{"formula": "ZrCaCsF₇", "sg": "Cmcm", "xc": "DFT (r2SCAN)", "electron effective mass along c [m_e]": 4.6, "electron effective mass me* along the b direction [m_e]": 9.9, "me*[100] [m_e]": 21}
{"formula": "C₁₁H₉NO₂Se", "sg": "P-1", "xc": "r²SCAN+rVV10", "electron effective mass at 21° from [1−10] [m_e]": 6.2, "electron effective mass at 16° from [1−11] [m_e]": 7.7, "electron effective mass at 6° from [110] [m_e]": 14}
{"formula": "Tb₃Sm₅N₈", "sg": "R-3m", "xc": "DFT (r2SCAN)", "effective mass of conduction electrons within the a–b plane [m_e]": 0.15, "electron effective mass along c [m_e]": 0.16}
{"formula": "ordered Rb₀.₅Na₀.₅Li₃SiO₄", "sg": "C2/m", "xc": "DFT (r2SCAN)", "me* at 13° from the ab-plane normal [m_e]": 0.52, "me* (13° from [100]) [m_e]": 0.54, "electron effective mass me* along the b direction [m_e]": 0.58}